Computed values

compound, symmetry, case, theory, remark, result
CaF9Ni2Tl3, P-3m1, -, r²SCAN+U, -, average Bader charge of Tl 0.88 e; average Bader charge of Ca 1.67 e; average Bader charge of Ni 1.50 e; average Bader charge of F -0.81 e
Ag2Al2NiRhTi2, Fmm2, -, PBEsol, -, electronic DOS in a window of about ±0.4 eV centered on the Fermi energy 0.653 states/eV per atom; ΔE vs. P-4m2 order 55.78 meV/atom
GdLiS3Sr, C2/m, -, r2SCAN, -, electron occupation of the 5d subshell per gadolinium atom 1.8; electron occupation of the 4f subshell per gadolinium atom 7.1; mean energy of the filled gadolinium 4f states measured from the valence band edge -4.01 eV; electron occupation of the 3p subshell per sulfur atom 5.1; mean energy of the filled sulfur 3p states measured from the valence band edge -1.63 eV
NiO5PdSr2, Cmc21, -, r²SCAN+U, -, cell volume per atom 13.3 Å3/atom
scheelite-type CaO4W, -, "(112) facet, O termination above O, from the bulk band edges", r2SCAN, -, conduction band minimum below the vacuum level 3.31 eV
S2Sb2Te, R3m, -, rVV10, -, lowest optical-branch frequency at the BZ center (negative for an imaginary mode) 35.20 cm⁻¹
BaNiO6Si2, I4/mmm, "(001) facet, spin-paired calculation", PBEsol, -, surface energy per unit area 0.57 J m-2
Ca2MnNb2O8, C2/c, -, r²SCAN+U shifted to the HSE06 gap, -, refractive index n at 31° from [100] (λ = 589 nm) 2.10; refractive index along the b axis at 589 nm 2.13; refractive index n for 589 nm light polarised at 32° to the c axis 2.18
Ga3TaV4, Immm, -, r2SCAN, -, electric field gradient (EFG) Vzz at tantalum nuclei -18.1 ×10²¹ V/m²; asymmetry parameter η of the Ta EFG tensor 0.95; magnitude of the Ta quadrupole coupling constant 1386 MHz; highest ν_NQR(Ta) 268 MHz
Al8Mo3, C2/m, "neutral vacant Al site, Wyckoff 4i, x = 0.46, y = 0, z = 0.18, aluminum-rich growth", r2SCAN, -, E_form 2.50 eV
AgAu4Ba2Ga3, P-4m2, "Al substituting for Ga (4-fold site), 1 in every 12 substituted", HSE06, -, electronic DOS in a window of about ±0.4 eV centered on the Fermi energy 0.433 states/eV per atom
PdInSn, Fmmm, -, r2SCAN, -, cell volume per atom 20.6 Å3/atom
IrPt, I41/amd, "(001) facet, 3.9 Å thick", r²SCAN+SOC, doubtful, electronic DOS in a window of about ±0.2 eV centered on the Fermi energy 1.398 states/eV per atom
FK2O3Ta, I4mm, -, r²SCAN shifted to the HSE06 gap, -, "E_onset (direct absorption, α = 1/μm) 4.72 eV; computed absorption onset energy minus bandgap 0.88 eV; E_onset (direct absorption, α = 10/μm) 4.79 eV; coefficient of direct absorption for 589 nm light 0.00 per μm; ideal solar cell efficiency η (thickness L = 0.5 μm, direct absorption) 0.0 %"
zinc blende BiGa, -, -, G₀W₀@HSE06 with spin-orbit coupling, -, signed inversion gap at the G0W0 level (negative when bands are inverted) -1.85 eV; class margin from G₀W₀ quasiparticle energies 1.85 eV; persistent inversion energy in the single-shot GW approximation -1.85 eV
Ba2Ni4CuSi4, C2/m, -, r2SCAN, -, cell volume per atom 18.5 Å3/atom
CaIn6Sc, P4/mmm, -, r2SCAN, -, modulus of rigidity 26 GPa; elastic modulus (E) 66 GPa
La2RhIrB2N2, P-4m2, -, r2SCAN, -, energy below which phonons contribute half of the electrical resistivity at 77 K 14 meV
Ir3Se8, R-3, -, r2SCAN, -, DOS at EF with SOC 0.40 per eV per atom
Ca8Rh2Sr, C2/m, -, r2SCAN, -, Sr 4d projected DOS at the Fermi level (states/eV per Sr atom) 1.31; Ca 3d projected DOS at the Fermi level (states/eV per Ca atom) 0.46; Rh 4d projected DOS at the Fermi level (states/eV per Rh atom) 0.24
Bi4O7, P-1, under biaxial strain of +2% in the (001) plane, PBEsol, -, ΔE vs. the undeformed cell 5.068 meV/atom; average in-plane stress (tensile positive) 2.456 GPa
BBe2CuS4, I-4, temperature: 300, Boltzmann equation in the hybrid HSE06, -, "orientation-averaged phonon thermal conductivity at 300 K calculated with the HSE06 hybrid functional 23.0 W m-1 K-1; κL along the lowest-κ direction at 300 K (HSE06, BTE) 21.27 W m-1 K-1; κL anisotropy (max/min) at 300 K from the HSE06 phonon BTE 1.12; HSE06-BTE average phonon linewidth normalized by frequency at 300 K 0.75 %; proportion of lattice thermal conductivity due to interband phonon tunnelling at 300 K (Boltzmann transport, HSE06) 0.58 %"
BGaLa2Pt6, I4mm, -, r2SCAN, -, DOS at the Fermi level 0.15 per eV per atom
Hf2Fe3Pt, P63/mmc, -, r²SCAN with spin–orbit coupling, -, iron orbital moment m_orb for S ∥ c 0.052 μB; mL(Fe) with spins along the a direction 0.065 μB